Q: What does r²SCAN+rVV10 with HSE06 band edges give for a film of LaMg₃ (100) on GeAsSe (001) (remark: this method failed a lab check: a barrier's change between two metals on one substrate)?
A: The electron barrier is 1.30 eV and the hole barrier is 0.98 eV.

Q: What does r²SCAN+rVV10 give for trigonal AlLiRb₂Br₆ (P3̄m1)?
A: The electron density of states mass is 0.58 m_e, the effective density of conduction states at 300 K is 1.1e+19 per cm³, the distance to the next conduction band is 1.78 eV, the hole mass is 1.4 m_e, the hole density of states mass is 1.4 m_e and the effective density of valence states at 300 K is 4e+19 per cm³.

Task: estimate the DFT (r2SCAN) result for Ti2NbAl (Cmcm).
Answer: elastic constant (C11) 216 GPa, elastic constant (C12) 91.2 GPa, elastic constant (C13) 93.2 GPa, elastic constant (C22) 227 GPa, elastic constant (C23) 76.0 GPa and elastic constant (C33) 244 GPa

Q: What does DFT (r2SCAN) give for trigonal Ti₂ScBa₃O₉ (P3̄m1)?
A: The net moment is 0.07 μB/atom.

Task: estimate the r²SCAN+rVV10 result for rhombohedral CmTlPo₂ (R3̄m).
Answer: net moment 0.00 μB per formula unit

Task: estimate the DFT (r2SCAN) result for SrMgSi (Pnma).
Answer: electron density of states mass 0.61 m_e, effective density of conduction states at 300 K 1.2e+19 per cm³, distance to the next conduction band 0.29 eV, hole mass 0.43 m_e, hole density of states mass 0.64 m_e and effective density of valence states at 300 K 1.3e+19 per cm³

Q: What does DFT (r2SCAN) give for orthorhombic Al₂IrSr (Cmcm)?
A: The states at the Fermi level per eV per atom of its element (Sr 4d) is 0.34, the states at the Fermi level per eV per atom of its element (Ir 5d) is 0.33 and the states at the Fermi level per eV per atom of its element (Al 3p) is 0.38.

Q: What does DFT (r2SCAN) give for Y3RhPt2AlSn2 (Amm2)?
A: The mean Bader charge (Y) is 1.73 e, the mean Bader charge (Rh) is -1.87 e, the mean Bader charge (Pt) is -2.12 e, the mean Bader charge (Al) is 1.26 e and the mean Bader charge (Sn) is -0.17 e.

Q: What does r²SCAN + SOC give for n-type conduction in orthorhombic Ca₃SbAs (Pmmn) (remark: The undoped crystal's own electrons and holes change the coefficient by 10 μV/K or more up to 10¹⁸ per cm³ at 900 K, and the second set's often at heavier doping and lower temperature too. Those values hang on the gap, and on giving electrons and holes the same relaxation time. r2SCAN usually makes a gap too narrow. HSE06 gives these bands a gap of 1.19 eV)?
A: The Seebeck coefficient at 600 K (doping 1e+18 per cm³) is -615 μV/K, the Seebeck coefficient at 600 K (doping 1e+19 per cm³) is -420 μV/K, the Seebeck coefficient at 600 K (doping 1e+20 per cm³) is -248 μV/K and the Seebeck coefficient at 600 K (doping 1e+21 per cm³) is -106 μV/K.

Task: estimate the r²SCAN + SOC result for n-type conduction in monoclinic C₁₀H₁₀LiNO₃ (C2).
Answer: Seebeck coefficient at 300 K (doping 1e+18 per cm³) -733 μV/K, Seebeck coefficient at 300 K (doping 1e+19 per cm³) -534 μV/K, Seebeck coefficient at 300 K (doping 1e+20 per cm³) -335 μV/K and Seebeck coefficient at 300 K (doping 1e+21 per cm³) -126 μV/K

Q: What does r²SCAN+rVV10 give for triclinic C₂H₆ClN₅O₄ (P1̄)?
A: The mean electron mass is 4.30 m_e.

Task: estimate the r²SCAN+U+rVV10 result for orthorhombic iron(III) oxybromide (FeOBr) (Pca2₁).
Answer: bulk modulus 18 GPa

Task: estimate the DFT (r2SCAN) result for monoclinic UMn₂Li₃S₆ (C2/m).
Answer: net moment 0.00 μB/atom

Q: What does DFT (r2SCAN) give for orthorhombic NbTaB₄ (Immm)?
A: The elastic constant (C44) is 229 GPa, the elastic constant (C55) is 228 GPa and the elastic constant (C66) is 247 GPa.

Q: What does r²SCAN with HSE06 band edges give for the point defect F_O in hexagonal Al₂CuAgO₄ (P6̄m2) (Wyckoff position 2g (0, 0, 0.18), chemical potential limit giving the lowest defect formation energy) (remark: further charges may be stable)?
A: The formation energy with Fermi level at valence band top (charge +1) is 0.66 eV.

Task: estimate the DFT (r2SCAN) result for europium-151 Mössbauer spectra of monoclinic VNbEu₂O₆ (P2₁/c).
Answer: isomer shift against EuF3 (Eu) -9.2 mm/s, quadrupole coupling (Eu) -11.48 mm/s, field gradient Vzz (Eu) -9.14 ×10²¹ V/m² and field gradient's asymmetry (Eu) 0.33